Calculated properties

According to r2SCAN+U+rVV10, Tl2Ni(H2P2O7)2·2H2O [P-1, no. 2] (at a temperature of 300 K) has a κL of 0.92 W/(m·K), a κ_lat without phonon-isotope scattering of 0.92 W/(m·K), a lattice contribution to the thermal conductivity with 100 nm grains of 0.89 W/(m·K), a phonon thermal diffusivity of 0.45 mm²/s, an isochoric heat capacity Cv of 2.03 MJ/(m³ K) and a heat-capacity-weighted anharmonic linewidth (% of frequency) of 7.7. According to r2SCAN, MgSiAsP [Cc, no. 9] (at a temperature of 600 K) has a lattice thermal conductivity along the a axis of 8.2 W/(m·K), a lattice thermal conductivity κl in the b direction of 7.3 W/(m·K) and a κph ∥ c of 7.9 W/(m·K). At the r2SCAN+rVV10 level, Ba5Se4S [Immm] (at 600 K) shows a κL of 2.7 W/(m·K), a κ_lat without phonon-isotope scattering of 2.7 W/(m·K), a lattice contribution to the thermal conductivity with 100 nm grains of 2.0 W/(m·K), a phonon thermal diffusivity of 2.3 mm²/s, an isochoric heat capacity Cv of 1.16 MJ/(m³ K) and a heat-capacity-weighted anharmonic linewidth (% of frequency) of 3.7. According to r2SCAN, Ga2S3 [Imm2, no. 44] (at a temperature of 300 K) has a κL of 14 W/(m·K), a κ_lat without phonon-isotope scattering of 14 W/(m·K), a lattice contribution to the thermal conductivity with 100 nm grains of 7.6 W/(m·K), a phonon thermal diffusivity of 8.4 mm²/s, an isochoric heat capacity Cv of 1.67 MJ/(m³ K) and a heat-capacity-weighted anharmonic linewidth (% of frequency) of 0.93. According to r2SCAN, Zn3Ga2Cr12S24 [I-4m2, no. 119] (at a temperature of 300 K) has a lattice thermal conductivity along the a axis of 17 W/(m·K), a lattice thermal conductivity κl in the b direction of 17 W/(m·K) and a κph ∥ c of 14 W/(m·K). At the r2SCAN level, Ba2Ta6O15(SeO3)2 [C2/m, no. 12] (at a temperature of 300 K) shows a lattice thermal conductivity along the a axis of 2.2 W/(m·K), a lattice thermal conductivity κl in the b direction of 2.6 W/(m·K) and a κph ∥ c of 1.6 W/(m·K). According to r2SCAN, Mg3HgS4 [P-43m, no. 215] (at a temperature of 300 K) has a κL of 5.4 W/(m·K), a κ_lat without phonon-isotope scattering of 5.5 W/(m·K), a lattice contribution to the thermal conductivity with 100 nm grains of 3.8 W/(m·K), a phonon thermal diffusivity of 3.4 mm²/s, an isochoric heat capacity Cv of 1.58 MJ/(m³ K) and a heat-capacity-weighted anharmonic linewidth (% of frequency) of 1.6. At the r2SCAN+rVV10 level, InAlTe3 [Cc] (at 600 K) shows a lattice thermal conductivity along the a axis of 1.2 W/(m·K), a lattice thermal conductivity κl in the b direction of 0.88 W/(m·K) and a κph ∥ c of 1.3 W/(m·K).